DFT results

56SiO$_{2}$·24GeO$_{2}$·20MgO glass | r2SCAN+rVV10 (remark: a learned potential made the glass) | glass-limit thermal conductivity at 300 K from Cahill's formula 0.99 W m-1 K-1 | κ$_{min}$ (Cahill-Pohl, high-T limit) 1.1 W m-1 K-1 | longitudinal sound speed c$_{L}$ 5.35 km/s | transverse sound velocity v$_{t}$ 3.12 km/s
Sc$_{8}$Te$_{4}$Se$_{3}$S (#166) | DFT (r2SCAN) | principal component of the electric field gradient at the selenium site -3.17 ×10²¹ V/m² | quadrupole asymmetry parameter for selenium 0.55 | principal component of the electric field gradient at the sulfur site -0.68 ×10²¹ V/m² | quadrupole asymmetry parameter for sulfur 0.00 | S quadrupolar coupling constant C$_{Q}$ (absolute value) 1.15 MHz | position of the highest-frequency peak in the sulfur NQR spectrum 0.573 MHz
C$_{8}$H$_{14}$O$_{8}$ (#2) | r2SCAN+rVV10 shifted to the HSE06 gap | n(0) 1.57 | optical permittivity ε$_{opt}$ 2.46 | n(589 nm) 1.58 | Δn (long-wavelength limit) 0.084 | optical birefringence at 589 nm 0.088 | Abbe's number 68
Ti$_{3}$Ge (#223) | DFT-PBEsol | formation energy per atom -0.47 eV per atom
Dy7Co4InGe12 (P4/m) | DFT (r2SCAN) | Dy 5d PDOS at E$_{F}$ (states/eV/Dy atom) 0.44 | Co 3d PDOS at E$_{F}$ (states/eV/Co atom) 0.89 | In 5s PDOS at E$_{F}$ (states/eV/In atom) 0.015 | In 5p PDOS at E$_{F}$ (states/eV/In atom) 0.13 | Ge 4s PDOS at E$_{F}$ (states/eV/Ge atom) 0.032 | Ge 4p PDOS at E$_{F}$ (states/eV/Ge atom) 0.21
Ba2NiWO6 (Fm-3m) | r2SCAN+U | mass-specific heat capacity at 300 K 0.334 J/(g K)
scheelite lutetium niobate, biaxially strained by +1.6% in the (001) plane | DFT (r2SCAN) | energy relative to the unstrained structure 5.991 meV per atom | average in-plane stress (σ$_{xx}$ + σ$_{yy}$)/2 (tensile > 0) 5.494 GPa
CsAg (#166) | r2SCAN+rVV10 | net magnetization 0.00 μB/atom
NaGaSTe (Ima2), at 4.5 GPa | DFT-PBEsol (remark: doubtful: two programs disagree under PBEsol) | volume 21.4 Å³/atom
C4H4CuN2O4Re (P21/c) | r2SCAN+rVV10 | mean Cu Bader volume 12.8 Å3 | mean Re Bader volume 11.7 Å3 | mean C Bader volume 10.0 Å3 | mean O Bader volume 17.2 Å3 | mean N Bader volume 12.9 Å3 | mean H Bader volume 5.3 Å3
Ca$_{4}$SiP$_{4}$ (#218) | hybrid DFT (HSE06) | theoretical bandgap 1.93 eV
Sc$_{3}$Te$_{2}$Se (#164) | MS1 | formation energy per atom -1.29 eV per atom
54HfO$_{2}$·27SiO$_{2}$·19ZrO$_{2}$ glass | r2SCAN+rVV10 (remark: a learned potential made the glass) | glass-limit thermal conductivity at 300 K from Cahill's formula 0.88 W m-1 K-1 | κ$_{min}$ (Cahill-Pohl, high-T limit) 0.97 W m-1 K-1 | longitudinal sound speed c$_{L}$ 4.67 km/s | transverse sound velocity v$_{t}$ 2.45 km/s
C10H12ClN3O3S (Cc) | r2SCAN + spin-orbit coupling | valence-band spin splitting 0.00 meV | spin splitting Δ$_{CB}$ 0.00 meV
film of TaRu (101) on Nb$_{2}$O$_{5}$ (100) | r2SCAN+rVV10 (remark: this method failed a lab check: work of separation) | interfacial work of separation 2.33 J/m2
TiMoSSe$_{3}$ (#156), +1.6% biaxial strain in (0001), no Poisson relaxation | HISS (remark: doubtful) | theoretical smallest direct gap 1.337 eV